First-principles data

Q: What does HSE06 give for orthorhombic La3NbO7 (Cmcm, orthorhombic)?
A: The maximum first-shell O–neighbour separation r_max is 2.430 Å.